DFT results

| formula | space group | functional | net moment [μB/formula unit] |
|---|---|---|---|
| orthorhombic MgAl4As4Te | Cmc21, no. 36 | r2SCAN+rVV10 | 0.00 |